DFT results

* tetragonal PbCd3S4 [I-42m]: MS1 unit cell volume (16 atoms) 449.2 Å³
* triclinic C2H6N8O3 [P-1]: r²SCAN+rVV10 unit cell volume 353.4 Å³, number of formula units Z 2, volume per atom 9.300 Å³